DFT results

sodium antimony hexafluoride (space group R-3, No. 148)
functional: r2SCAN
total magnetic moment: 0.00 μB/formula unit

LuTlTe2 (space group P6_3/mmc, No. 194)
functional: r2SCAN+rVV10
net magnetic moment: 0.00 μB/formula unit